At the DFT-PBEsol level, FeMn (space group Pm-3m) shows a volume of the conventional unit cell of 21.30 Å³, a number of formula units Z of 1 and a volume per atom of 10.65 Å³. According to DFT-r2SCAN, WVO4 (space group P21) has a volume of the conventional unit cell of 125.3 Å³ and a number of atoms in the cell of 12. At the PET-OMat-S (machine-learned potential) level, IrSiGe (space group #31) shows a cell volume V (6 atoms) of 99.65 Å³ and a volume per atom of 16.61 Å³. At the DFT-PBEsol level, FeGeF6 (space group #148) shows a unit-cell volume (hexagonal axes) of 298.6 Å³ and a number of formula units Z of 3. According to r2SCAN+U, Mg4VO5 (space group #166) has a unit cell volume (hexagonal axes) of 566.4 Å³ and a number of atoms in the cell of 60. At the r2SCAN+rVV10 level, Rb4Ce3HfSe8 (space group R-3m) shows a volume of the unit cell (hexagonal axes, 48 atoms) of 1495 Å³. According to r2SCAN+D3(BJ), wurtzite zinc telluride (space group #186) has a unit-cell volume (Z = 2) of 111.2 Å³ and a volume per atom of 27.80 Å³. At the PET-OMat-S (machine-learned potential) level, Pb2SnS3 (space group #164) shows a cell volume V (Z = 1) of 158.0 Å³. At the DFT-r2SCAN level, ScB2C2 (space group #26) shows a unit cell volume of 98.20 Å³ and a number of formula units Z of 2. According to r2SCAN0, CdPd7BrF15 (space group #146) has a cell volume V (hexagonal axes, 72 atoms) of 954.7 Å³. According to DFT-PBEsol, NaBaBi (space group #129) has a unit cell volume (6 atoms) of 216.4 Å³. According to DFT-r2SCAN, Na2PbRh2O6 (space group #12) has a volume of the conventional unit cell of 280.9 Å³, a number of formula units Z of 2 and a volume per atom of 12.77 Å³. At the rVV10 level, MnGeS4 (space group C2/m) shows a cell volume (12 atoms) of 228.3 Å³ and a volume per atom of 19.02 Å³. According to DFT-PBEsol, SrInN (space group #129) has a volume of the conventional unit cell of 121.5 Å³ and a number of formula units Z of 2. At the DFT-PBEsol level, Fe2Co3Pd3 (space group #156) shows a unit cell volume of 99.65 Å³, a number of formula units Z of 1 and a volume per atom of 12.46 Å³. At the DFT-r2SCAN level, Y2Cu2Zn15 (space group R-3m) shows a conventional cell volume (hexagonal axes, Z = 3) of 865.8 Å³. At the DFT-PBEsol level, C15 yttrium dialuminide shows a cell volume of 475.9 Å³ and a number of formula units Z of 8. According to r2SCAN+rVV10, BaSrAu2As2 (space group #51) has a unit-cell volume of 308.8 Å³ and a number of atoms in the cell of 12. According to MACE-MPA-0 (machine-learned potential), Ti2NiAs (space group #11) has a volume of the conventional unit cell of 118.2 Å³ and a number of formula units Z of 2. According to DFT-r2SCAN, type-I clathrate Sn (space group Pm-3n) has a volume of the unit cell (46 atoms) of 1831 Å³. At the DFT-r2SCAN level, Ti2TaV2B6 (space group Cmmm) shows a cell volume V of 210.1 Å³ and a number of atoms in the cell of 22. At the DFT-PBEsol level, B19 TiPt shows a unit cell volume of 60.37 Å³, a number of formula units Z of 2 and a volume per atom of 15.09 Å³. According to DFT-PBE, Na3CuCl4 (space group #215) has a cell volume of 218.7 Å³, a number of formula units Z of 1 and a volume per atom of 27.33 Å³. According to DFT-PBEsol, Y3Ni4Sn4 (space group #71) has a unit cell volume of 420.6 Å³ and a number of atoms in the cell of 22. At the N12 level, CoWP2 (space group #194) shows a unit cell volume of 101.0 Å³, a number of atoms in the cell of 8 and a volume per atom of 12.62 Å³. According to DFT-r2SCAN, Ba2TiSnO6 (space group #225) has a unit cell volume of 536.1 Å³ and a number of atoms in the cell of 40. At the DFT-PBEsol level, CdMgS2 (space group #156) shows a cell volume (4 atoms) of 94.17 Å³ and a volume per atom of 23.54 Å³. According to CHGNet 0.3.0+D3(BJ) (machine-learned potential), GeSi2O6 (space group #5) has a unit cell volume of 235.3 Å³ and a number of formula units Z of 2. According to DFT-r2SCAN, ScPb2NbO6 (space group #38) has a unit cell volume of 280.0 Å³, a number of atoms in the cell of 20 and a volume per atom of 14.00 Å³. At the r2SCAN+rVV10 level, C8H7CoNO5 (space group #2) shows a unit cell volume of 403.0 Å³ and a number of atoms in the cell of 44. At the r2SCAN+U level, CuCm2O4 (space group I4/mmm) shows a volume of the unit cell of 187.0 Å³, a number of atoms in the cell of 14 and a volume per atom of 13.36 Å³. According to r2SCAN+rVV10, Na2Ag2PaTe4 (space group #12) has a conventional cell volume of 519.3 Å³ and a number of formula units Z of 2.